Computed values

DFT-PBEsol predicts that SrZrO3 in Pnma (+2.4% uniaxial strain along [100]) has an elastic strain energy of 5.060 meV atom⁻¹ and a σ (uniaxial, tension positive) of 4.964 GPa.
optB88-vdW predicts that LiHg2BSe4 in I-4 (-3% biaxial strain in the (001) plane) has an elastic strain energy of 8.405 meV atom⁻¹ and a mean in-plane stress σ_∥ (positive = tensile) of -1.960 GPa.
rigid-ion Morse (force field) gives ilmenite-type MgTiO3 (-1.2% uniaxial strain along [1-100]) an elastic strain energy of 1.247 meV atom⁻¹ and a σ (uniaxial, tension positive) of -3.162 GPa.
DFT-PBEsol gives ScInN2 in R-3m (+2.4% biaxial strain in the (0001) plane) an elastic strain energy of 17.65 meV atom⁻¹ and a mean in-plane stress σ_∥ (positive = tensile) of 9.639 GPa.
DFT-r2SCAN gives BaNiO3 in P63mc (+3% uniaxial strain along [11-20], other dimensions held) (remark: doubtful) an elastic strain energy of 5.832 meV atom⁻¹ and a σ (uniaxial, tension positive) of 4.510 GPa.
PET-OMat-S (machine-learned potential) gives MgZn3O4 in P-4m2 (+3% biaxial strain in the (001) plane, other dimensions held) an elastic strain energy of 17.36 meV atom⁻¹ and a mean in-plane stress σ_∥ (positive = tensile) of 7.062 GPa.
DFT-PBEsol predicts that wurtzite CdSe (+2% uniaxial strain along [1-100], other dimensions held) has an elastic strain energy of 2.301 meV atom⁻¹ and a σ (uniaxial, tension positive) of 1.435 GPa.
WC gives RbTcF6 in Fm-3m (+2% biaxial strain in the (110) plane) an elastic strain energy of 1.212 meV atom⁻¹ and a mean in-plane stress σ_∥ (positive = tensile) of 0.344 GPa.